Be3 S2 Se2 Zn1 in R3m, #160 (-4.5% biaxial strain in the (0001) plane, other dimensions held) was studied in r²SCAN, where its energy difference ΔE with respect to the unstrained lattice equals 47.30 meV per atom and its half-trace of the in-plane stress tensor (compression negative) equals -10.84 GPa. Within r2SCAN+rVV10, Ag2 Au1 Se4 Si1 in I4̄2m, #121 is found to have an electronic density of states at the Fermi level N(EF) of 0.83 per eV per atom. Within r2SCAN+rVV10, Cs2 Se3 U1 in C2/m, #12 is found to have an electron effective mass m* of 10.00 m_e. Within r²SCAN, Ga1 La3 Ni8 in R3m, #160 is found to have a volume per atom of 15.4 Å^3/atom. Within r²SCAN, Ca2 In1 Sn1 in P2₁/m, #11 is found to have an average interband ε₂ between 800 and 2500 nm of 8.7. Al2 Mg1 O24 Si10 in Cm, #8 was studied in r²SCAN, where its magnetic moment per atom equals 0.00 μB/atom. Within r2SCAN+rVV10, Fd-3m Gd2Ti2O7(100) on F-43m LiZnN(100) is found to have an ideal work of separation (W_sep) of 1.84 J m⁻², a shortest interfacial contact distance of 1.82 Å and an interface dipole of -0.144 eV. Substitutional Hf on the Bi site (HfBi) in Ag1 Bi1 Se3 Sr1 in P2₁/m, #11 (1 in 4) was studied in AM05 (remark: doubtful), where its net spin magnetic moment per cell equals 0.287 Bohr magnetons and its maximum spin magnetic moment on a single atom equals 0.122 Bohr magnetons.